First-principles data

Formula & Symmetry & Functional & Result & observed \\
\hline
HoPtCuSi2 & P4/nmm, No. 129 & GGA-PBEsol & mass density 9.88 g/cm3; Fermi-level density of states 0.31 per eV per atom & - \\
AlSi2N3H2 & Cmc2_1, No. 36 & GGA-PBE & mass density 2.08 g/cm3; decomposition energy ΔE_d (compound minus competing phases) 88 meV/atom; energy of cohesion 4.84 eV per atom & - \\
Fe3Al3Cr2O12 & R-3 & r2SCAN+U & mass density 4.79 g/cm3; decomposition energy ΔE_d (compound minus competing phases) 29 meV/atom & - \\
CuC4N3 & P1 & r2SCAN+D4 & mass density 2.30 g/cm3; decomposition energy ΔE_d (compound minus competing phases) 472 meV/atom & - \\
Mg5Ni2Ge & I4/mcm, No. 140 & r2SCAN meta-GGA & mass density 3.66 g/cm3; decomposition energy ΔE_d (compound minus competing phases) 81 meV/atom; energy of cohesion 2.86 eV per atom; Fermi-level density of states 0.32 per eV per atom & - \\
LaLuSc2O6 & P2_1/m, No. 11 & r2SCAN meta-GGA & mass density 6.55 g/cm3; energy of cohesion 7.14 eV per atom & - \\
LiSc2TaC2 & P6_3/mmc, No. 194 & r2SCAN meta-GGA & mass density 5.22 g/cm3; energy of cohesion 6.06 eV per atom; Fermi-level density of states 0.43 per eV per atom & - \\
CdHfF6 & Fm-3m & r2SCAN+U & mass density 4.48 g/cm3; decomposition energy ΔE_d (compound minus competing phases) 24 meV/atom & - \\
Cu2B2S3 & P31m, No. 157 & GGA-PBE & mass density 3.85 g/cm3; energy of cohesion 4.36 eV per atom & - \\
Ti4MoB2 & P2/m, No. 10 & r2SCAN meta-GGA & mass density 5.60 g/cm3; energy of cohesion 5.75 eV per atom; Fermi-level density of states 0.833 per eV per atom & - \\
NiTc2O6 & P4_2/mnm, No. 136 & r2SCAN+U & mass density 6.14 g/cm3; decomposition energy ΔE_d (compound minus competing phases) -3 meV/atom; Fermi-level density of states 0.11 per eV per atom & - \\
MnAs2O4 & P42/mbc & r2SCAN+U & mass density 4.20 g/cm3 & - \\
RuPo2 & R3, No. 146 & r2SCAN+rVV10 & mass density 10.49 g/cm3; energy of cohesion 3.88 eV per atom; Fermi-level density of states 0.31 per eV per atom & - \\
Cs2MnP2O7 & Cm, No. 8 & r2SCAN+U & mass density 3.40 g/cm3; decomposition energy ΔE_d (compound minus competing phases) 36 meV/atom & Cs2MnP2O7 (Pnma): density = 3.775 g/cm³ (calculated from X-ray cell) \\
SiI2ClF5 & P1 & r2SCAN+D4 & mass density 3.35 g/cm3 & - \\
ScZrSb & I4/mmm, No. 139 & r2SCAN meta-GGA & mass density 6.19 g/cm3; energy of cohesion 4.92 eV per atom; Fermi-level density of states 1.08 per eV per atom & - \\
Mn3CoPd2As3 & Amm2, No. 38 & r2SCAN meta-GGA & mass density 8.01 g/cm3; energy of cohesion 3.85 eV per atom; Fermi-level density of states 0.31 per eV per atom & - \\
LaAgZnAs2 & P3m1, No. 156 & r2SCAN+rVV10 & mass density 6.82 g/cm3; decomposition energy ΔE_d (compound minus competing phases) 29 meV/atom; energy of cohesion 3.85 eV per atom & - \\
Li3PaSe4 & I4/mmm & r2SCAN+rVV10 & mass density 5.49 g/cm3; energy of cohesion 4.30 eV per atom & - \\
CuAlSi2As4 & Pc, No. 7 & r2SCAN meta-GGA & mass density 4.39 g/cm3; decomposition energy ΔE_d (compound minus competing phases) 19 meV/atom; energy of cohesion 3.76 eV per atom & - \\
LaCI & C2/m, No. 12 & r2SCAN+rVV10 & mass density 5.42 g/cm3; energy of cohesion 5.57 eV per atom; Fermi-level density of states 0.32 per eV per atom & - \\
KLaGeSe4 & P2_1, No. 4 & r2SCAN meta-GGA & mass density 4.40 g/cm3; decomposition energy ΔE_d (compound minus competing phases) -32 meV/atom; energy of cohesion 4.08 eV per atom & - \\
TcCdB4 & Pbam & r2SCAN meta-GGA & mass density 6.99 g/cm3; decomposition energy ΔE_d (compound minus competing phases) 367 meV/atom; energy of cohesion 5.22 eV per atom; Fermi-level density of states 0.22 per eV per atom & - \\
LiScS2 & R-3m, No. 166 & r2SCAN meta-GGA & mass density 2.68 g/cm3; decomposition energy ΔE_d (compound minus competing phases) -87 meV/atom & - \\